According to r²SCAN, Cd3Ga2S6 (Fdd2) has a V/N of 23 Å^3/atom. According to r2SCAN with HSE06 band edges, a Cl_O center in Ba3ScCO3F7 (Cmcm) (Wyckoff position 8g (0.1, 0.59, 0.25)) (remark: further charges may be stable) has a zero-phonon line for hole capture in charge state -1 of 3.58 eV, a relaxation energy E_rel (hole capture, initial charge -1) of 2.54 eV, a mean phonon energy of the q → q + 1 hole-capture transition with q = -1 of 63 meV, a classical hole capture barrier (q = -1) of 0.11 eV, a vertical emission energy for radiative hole capture by the -1 state of 1.04 eV and a PL band width W(300 K) for hole capture by the -1 state of 1.03 eV. According to r²SCAN, Ru2BaXe5F22 (Fmmm) has an avg. Bader charge (Ba) of 1.82 e, an avg. Bader charge (Ru) of 2.54 e, an avg. Bader charge (Xe) of 1.26 e and an avg. Bader charge (F) of -0.60 e. According to r2SCAN, against HSE06's band edges, a Cl_O center in Ti8SrBa7O24 (I4mm) (remark: with a trapped carrier that spread in a larger cell) has a donor CTL below the CB minimum of 0.00 eV. At the r²SCAN level, Mn2YbAs2 (P-3m1) shows a real part of the dielectric function at 633 nm of 11 and an imaginary part of the dielectric function at 633 nm of 6.7. According to SevenNet-0 (machine-learned potential), AlGaCdSSe3 (P1) (biaxially strained by -2% in the (001) plane) has a frequency of the lowest Γ-point optical mode (negative values denote imaginary frequencies) of 59.91 1/cm. At the r²SCAN level, Ni3Co (Pmmn) shows a logarithmic derivative of the magnetic moment with respect to volume of 0.63 and a bulk modulus of 220 GPa. At the r²SCAN level, CsCrH4 (C2/m) shows a nearest-neighbour Cr–H distance of 1.66 Å and a nearest-neighbour Cs–H distance of 3.00 Å.